Simulation summary

K7O2ICl2 (No. 139); r2SCAN+rVV10 shifted to the HSE06 gap; calculated absorption onset energy minus bandgap: 0.21 eV; E_onset (direct absorption, α = 10/μm): 5.55 eV; 589 nm absorption coefficient due to k-conserving transitions: 0.00 per μm; ideal solar conversion efficiency of a 0.5 micron thick PV cell without phonon-assisted absorption: 14.1 %